DFT results

With GGA-PBEsol, we obtain for Hf4CoP (space group P4/mcc) a unit-cell volume (12 atoms) of 208.4 Å³ and a volume per atom of 17.36 Å³.
With r²SCAN, we obtain for Zr4GaCdC2 (space group P-6m2) a volume of the conventional unit cell (8 atoms) of 141.6 Å³.
Calculations on L12 Ni₃Pd with GGA-PBE yield a unit cell volume of 48.44 Å³, a number of formula units Z of 1 and a volume per atom of 12.11 Å³.
With r²SCAN, we obtain for Hg2Zn5S7 (space group R3m) a unit cell volume (hexagonal axes) of 893.2 Å³ and a number of formula units Z of 3.